* PbSb2O6-type SrSb2O6 (P-31m): r2SCAN meta-GGA (remark: without LO-TO splitting) top zone-centre optical mode 666 cm⁻¹
* PtSeS/tungsten diselenide bilayer: HSE06 with r2SCAN's spin-orbit shift calculated band gap E_g of WSe2 1.72 eV, calculated band gap E_g of PtSeS 2.11 eV
* TaSb (No. 129): r2SCAN+rVV10 λ at the reflectance dip 400 nm, reflectance at the dip 50 %
* KCu2H3Se2O10 (No. 12): r2SCAN+U Cu quadrupolar coupling magnitude 109 MHz, maximum copper nuclear quadrupole resonance (NQR) frequency 54.9 MHz, zz component of the Se electric-field-gradient tensor in its principal axis system -4.39 ×10²¹ V/m², η_Q(Se) 0.87
* KCd11(CN2)12 (C2/m): B3LYP average volume per atom 14.1 A^3/atom
* double perovskite La2MgPtO6, Pt antisite on the La site, under the most favorable growth conditions for the defect: r2SCAN with HSE06 band edges formation energy in the +2 charge state with the Fermi level at the valence band maximum 1.86 eV, formation energy in the +1 charge state with the Fermi level at the valence band maximum 1.56 eV, formation energy in the 0 charge state with the Fermi level at the valence band maximum 2.86 eV, formation energy in the -1 charge state with the Fermi level at the valence band maximum 4.31 eV, formation energy in the -2 charge state with the Fermi level at the valence band maximum 7.08 eV, formation energy in the -3 charge state with the Fermi level at the valence band maximum 10.00 eV
* Ba2CaO3 (No. 164), electron transport: r2SCAN + SOC thermoelectric power at 600 K and a carrier density of 1e+18 cm⁻³ -613 μV K⁻¹, thermoelectric power at 600 K and a carrier density of 1e+19 cm⁻³ -416 μV K⁻¹, thermoelectric power at 600 K and a carrier density of 1e+20 cm⁻³ -224 μV K⁻¹, thermoelectric power at 600 K and a carrier density of 1e+21 cm⁻³ -73 μV K⁻¹
* Ba2CdSb2 (No. 36): HSE06 hybrid DFT lattice parameter a 4.906 Å, unit-cell edge length b 18.40 Å, cell length c 8.501 Å, crystallographic density D_x 5.458 g/cm^3, mean nearest-neighbour (NN) spacing 3.147 Å, average distance between Ba and its 5 nearest neighbours 3.510 Å
* LiSrIBr2 (No. 11): r2SCAN+rVV10 calculated E_g^dir 4.74 eV, calculated band gap with SOC 4.51 eV
* AlB2-type MgB2, hole-type charge carriers: HSE06 + SOC thermoelectric power at 600 K and a carrier density of 1e+18 cm⁻³ 5 μV K⁻¹, thermoelectric power at 600 K and a carrier density of 1e+19 cm⁻³ 5 μV K⁻¹, thermoelectric power at 600 K and a carrier density of 1e+20 cm⁻³ 5 μV K⁻¹, thermoelectric power at 600 K and a carrier density of 1e+21 cm⁻³ 5 μV K⁻¹
* InSb (No. 63), P = 2 GPa: DFT (PBEsol) power reflection coefficient at 589 nm 78.39 %, optical constant n at 589 nm 2.839, imaginary part of the refractive index at 589 nm 6.148, optical constant n at 193 nm 0.506, imaginary part of the refractive index at 193 nm 2.255 [measured: InSb (F-43m) at ambient pressure: refractive index = 3.96 (298 K)]
* Sr2CaCu4O8 (No. 65): r2SCAN meta-GGA magnetization M 0.00 μB/atom
* LaPtSn (P-62m): PBEsol + SOC plasma frequency ω_p 2.0 eV, rms Fermi velocity √⟨v_F²⟩ 0.37 ×10⁶ m/s, ħω_ln 10 meV, λ-weighted rms phonon frequency √⟨ω²⟩ 11 meV, λ⟨ω²⟩ 22 meV², phonon energy at which the cumulative electron-phonon coupling λ(ω) reaches half its total 9.9 meV
* V2Mn3Ga (No. 164): r2SCAN meta-GGA magnetization M 0.73 μB/atom
* Y2Fe3Si (P63/mmc), (10-10) surface, 8.8 Å film: HSE06 hybrid DFT calculated band gap 0.00 eV
* Mg3ZnO4 (P-43m): r2SCAN meta-GGA static ε_r 6.3
* Ba2EuO4 (I4/mmm): r2SCAN meta-GGA saturation magnetic polarisation J_s 0.45 T, P(E_F) 100 %
* EuHCl (No. 129): r2SCAN meta-GGA B_0 46 GPa
* ScPtGaAl (Cmc21): r2SCAN meta-GGA N(E_F) including spin-orbit coupling 0.37 per eV per atom
* Hf4AuGeN2 (P-6m2): DFT (PBEsol) B_0 188 GPa
* Sr2OsGa (No. 160): HSE06 hybrid DFT formation energy -0.01 eV/atom
* ordered Zr0.5Ti1.5Fe (No. 123): r2SCAN meta-GGA Curie temperature 633 K, molecular-field ordering temperature 798 K, paramagnetic Curie–Weiss temperature 798 K
* NiIr2Zn8 (No. 71): r2SCAN meta-GGA plasma frequency 4.76 eV, Fermi-surface rms average of v_F 6.40 ×10⁵ m/s, λ × ρ_0 14.8 ×10⁻¹⁶ Ω m², smallest intraband plasma frequency 3.11 eV, ħω_p (max) 6.29 eV, ρλ product along the best axis 8.72 ×10⁻¹⁶ Ω m²
* ScTaO4 (Pnc2), (010) surface, ending in O over O and ScTa, from the bulk band edges: r2SCAN meta-GGA surface ionization potential (IP) 8.15 eV
* KSnAs (No. 160): MACE-MPA-0 (machine-learned potential) formation energy -0.40 eV/atom
* Cs3CdMn2Cl9 (P-3m1): HSE06 hybrid DFT size of the largest magnetic moment inside any manganese atomic sphere 4.49 μB
* CaCoGa5 (No. 123): r2SCAN meta-GGA λ at the reflectance dip 630 nm, reflectance at the dip 57 %
* AuGeAs (No. 5), absolute temperature 600 K: r2SCAN meta-GGA a-axis lattice thermal conductivity of a single 100 nm grain 3.7 W/m-K, intragrain lattice thermal conductivity along b for a grain size of 100 nm 5.8 W/m-K, lattice thermal conductivity along the c axis within a single 100 nm grain 6.4 W/m-K
* Ni2PtSn (P4/mmm): r2SCAN meta-GGA imaginary dielectric function ε_2 (interband only) at 0.5 eV 22, imaginary dielectric function ε_2 (interband only) at 0.75 eV 46, imaginary dielectric function ε_2 (interband only) at 1 eV 60, imaginary dielectric function ε_2 (interband only) at 1.25 eV 64, imaginary dielectric function ε_2 (interband only) at 1.5 eV 54, imaginary dielectric function ε_2 (interband only) at 2 eV 28
* CaNi2In9 (P6/mmm): r2SCAN meta-GGA ratio of absorption cross-section to particle volume for a small sphere suspended in water at wavelengths of 400 to 700 nm 12 μm²/μm³, ratio of absorption cross-section to particle volume for a small sphere suspended in water at wavelengths of 700 to 1350 nm 2.9 μm²/μm³
* ordered LaAlSe1.5S0.5 (No. 8): DFT (PBEsol) (remark: doubtful) orientationally averaged electronic relative permittivity ε_r,∞ 14.57, zero-frequency electronic refractive index (directional average) 3.818
* SnNS (No. 14): HSE06 + SOC intrinsic σ/τ along the most conductive axis at 900 K 0.00023 ×10¹⁸ per Ω m s, undoped σ/τ along the second-best conducting axis at 900 K 0.00023 ×10¹⁸ per Ω m s